DFT results

## PtCrSnO$_{6}$ in #102
r2SCAN results
mean Cr spin magnetic moment including the spin polarization it induces: 2 μB